Computed values

* CaIrSn in P4/nmm, +3% biaxial strain in the (001) plane, other dimensions held: r²SCAN (remark: without LO-TO splitting) highest zone-center phonon 196 cm⁻¹